First-principles data

crystal & symmetry & case & functional & result \\
\hline
Chevrel-phase YMo6S8 & - & double counting: fixed, kelvin: 600 & PBEsol+DMFT at 600 K with a fixed double counting & relative DMFT spectral weight of the magnetic ions at the poorer gap edge (taken as 0 for no gap or a gap set by a wide band) 0.00 % \\
Fe5ZnAl9 & I4 & double counting: fixed, bands: r2scan, kelvin: 600 & r²SCAN+DMFT at 600 K with a fixed double counting & relative DMFT spectral weight of the magnetic ions at the poorer gap edge (taken as 0 for no gap or a gap set by a wide band) 0.00 % \\
ZrMoO4 & Cmmm & - & PBEsol+DMFT at 600 K & relative DMFT spectral weight of the magnetic ions at the poorer gap edge (taken as 0 for no gap or a gap set by a wide band) 0.00 % \\
Ba2V5As5 & I4/m & double counting: fixed, bands: pbesol, kelvin: 600 & PBEsol+DMFT at 600 K with a fixed double counting & relative DMFT spectral weight of the magnetic ions at the poorer gap edge (taken as 0 for no gap or a gap set by a wide band) 0.00 % \\
VMn6C3 & P63mc & double counting: fixed, bands: pbesol, kelvin: 600 & PBEsol+DMFT at 600 K with a fixed double counting & relative DMFT spectral weight of the magnetic ions at the poorer gap edge (taken as 0 for no gap or a gap set by a wide band) 0.00 % \\
Sc2Re2B2C & C2/m & double counting: fixed, bands: r2scan, kelvin: 600 & r²SCAN+DMFT at 600 K with a fixed double counting & relative DMFT spectral weight of the magnetic ions at the poorer gap edge (taken as 0 for no gap or a gap set by a wide band) 0.00 % \\
Fe2TaSi & Fm-3m & double counting: fixed, bands: pbesol, kelvin: 600 & PBEsol+DMFT at 600 K with a fixed double counting & relative DMFT spectral weight of the magnetic ions at the poorer gap edge (taken as 0 for no gap or a gap set by a wide band) 0.00 % \\
Sr3Mn2O7 & I4/mmm & double counting: following, kelvin: 600 & r²SCAN+DMFT at 600 K & relative DMFT spectral weight of the magnetic ions at the poorer gap edge (taken as 0 for no gap or a gap set by a wide band) 60 % \\
Ti6CrTe & Pm-3 & double counting: fixed, bands: pbesol, kelvin: 600 & PBEsol+DMFT at 600 K with a fixed double counting & relative DMFT spectral weight of the magnetic ions at the poorer gap edge (taken as 0 for no gap or a gap set by a wide band) 0.00 % \\
ScHf7NiPd9Sn8 & R3m & double counting: fixed, bands: r2scan, kelvin: 600 & r²SCAN+DMFT at 600 K with a fixed double counting & relative DMFT spectral weight of the magnetic ions at the poorer gap edge (taken as 0 for no gap or a gap set by a wide band) 0.00 % \\
LiFe6Ge5 & R-3m & - & r²SCAN+DMFT at 600 K with a fixed double counting & relative DMFT spectral weight of the magnetic ions at the poorer gap edge (taken as 0 for no gap or a gap set by a wide band) 0.00 %; mean persistent Fe moment (DMFT) 1.28 Bohr magnetons \\
Ti3Mo2Mn4Al3C6 & Cmcm & j: 0.9, double counting: fixed, bands: r2scan, kelvin: 600 & r²SCAN+DMFT at 600 K with J = 0.9 eV and a fixed double counting & relative DMFT spectral weight of the magnetic ions at the poorer gap edge (taken as 0 for no gap or a gap set by a wide band) 0.00 % \\